formula; space group; system; method; remark; result; lab value
cubic hafnium(IV) nitride; -; Mo-on-Hf substitution (Mo_Hf), on 1 of 12 sublattice sites; hybrid DFT (HSE06); doubtful; calculated largest energy gap near the Fermi level 0.763 eV; undoped Hf3N4 (cubic (c-Hf3N4), I-43d): band gap 1.8 eV
Ca2VMnO7; #8; -; DSH; -; "calculated largest energy gap near the Fermi level 5.005 eV; calculated energy of the lowest unoccupied state relative to the highest occupied state 5.005 eV; largest atomic spin magnetic moment 2.035 μ_B"; -